formula, space group, method, density of states within about 0.4 eV of the Fermi energy [states/eV per atom]
tetragonal Cu2BeGeSe4, I-42m, SOGGA, 0.167